We ran DFT (r2SCAN) on the (01-15) BHo4S3 surface (R-3m) and found that its surface formation energy is 0.84 J/m².
When the (111) surface of B2 YAu (Pm-3m) is calculated with DFT (r2SCAN), the surface formation energy is 1.16 J/m².
We ran DFT (r2SCAN) on the (102) Al2CuN4P surface (Pmc21) and found that its surface formation energy is 2.25 J/m².
We ran DFT (r2SCAN) on the (110) BeCo surface (Pm-3m) and found that its surface formation energy is 2.66 J/m².
When the (010) ordered In0.2Ga0.8As surface (Cm) (6.1 Å film) is calculated with BEEF-vdW (remark: doubtful: it includes the strain energy of another functional's geometry), the surface formation energy is 0.59 J/m².
We ran r²SCAN+rVV10 on the (0001) Cu2I2Sb surface (R3m) and found that its surface formation energy is 0.09 J/m².
When the (211) surface of BaS (Pm-3m) (ending in half a plane of BaS over BaS) is calculated with r²SCAN+rVV10, the surface formation energy is 0.61 J/m².
We ran DFT (r2SCAN) on the (001) CoMn6Ru surface (Cmmm) and found that its surface formation energy is 2.12 J/m².
We ran DFT (r2SCAN) on the (021) surface of Mn2GaGe (P21) and found that its surface formation energy is 1.08 J/m².
When the (10-1) Ba3HgMn4O32S8 surface (P1) is calculated with r²SCAN+U, the surface formation energy is 0.46 J/m².
We ran PET-MAD-S 1.6 (machine-learned potential) on the (010) surface plane of lanthanum(III) selenide (La2Se3) (P21/m) (10.6 Å film) and found that its surface formation energy is 0.73 J/m².
We ran DFT (r2SCAN) on the (100) surface plane of beryllium telluride (BeTe) (P42/mnm) and found that its surface formation energy is 0.27 J/m².